With HSE06, we obtain for Ba2TiRuO6 in P4/mmm (P4/mmm order with 67% unlike pairs) (remark: doubtful: it includes the strain energy of another functional's geometry) a total-energy difference E − E(ordered Fm-3m) of 69.23 meV/atom.